Calculated properties

compound & space group & method & result \\
\hline
triclinic C4H20B6N2O14 & P-1, triclinic & r²SCAN+rVV10 & unit-cell volume (Z = 1) 366.6 Å³; volume per atom 7.970 Å³ \\
trigonal In4NAs3 & P3m1, trigonal & DFT-LDA & unit-cell volume (Z = 1) 194.3 Å³ \\
monoclinic Ba2ZnB2O6 & C2/m, monoclinic & r2SCAN meta-GGA & unit-cell volume 570.2 Å³; number of formula units Z 4; volume per atom 12.96 Å³ \\
PbSnSe2 & R-3m & MS2 & unit-cell volume (hexagonal axes) 331.1 Å³; number of atoms in the cell 12 \\
hexagonal Tl2SbCl & P-6m2, hexagonal & DFT-LDA & unit-cell volume 219.6 Å³; number of formula units Z 2 \\
tetragonal AgDyTe2 & P-42_1m, tetragonal & r2SCAN meta-GGA & unit-cell volume (8 atoms) 237.5 Å³ \\
monoclinic Mo3WS5Se3 & Pm, monoclinic & PBE+D3(BJ) & unit-cell volume 219.6 Å³; number of formula units Z 1; volume per atom 18.30 Å³ \\
orthorhombic Au2BaGeSe4 & I222, orthorhombic & r²SCAN+rVV10 & unit-cell volume (16 atoms) 441.6 Å³ \\